Simulation summary

PET-OMat-S (machine-learned potential) gives the Cu-In compound CuIn3 in Pm-3m a unit cell volume (4 atoms) of 89.77 Å³ and a volume per atom of 22.44 Å³.
MACE-MPA-0 (machine-learned potential) gives PbSc2TiO6 in R32 a cell volume V (hexagonal axes) of 391.8 Å³ and a number of atoms in the cell of 30.
DFT (PBEsol) gives PdPtS2 (palladium platinum sulfide) in P-3m1 a volume of the conventional unit cell of 64.41 Å³ and a number of atoms in the cell of 4.
r2SCAN meta-GGA predicts that Ti2MnBe in Fm-3m has a cell volume (Z = 4) of 206.7 Å³.